Calculated properties

compound, symmetry, theory, result
Hf3CSb, Cmcm, r²SCAN, volume of the unit cell (Z = 4) 359.0 Å³
Hg₅S₂Se₂Te, "C222, orthorhombic", PBEsol, cell volume (40 atoms) 1144 Å³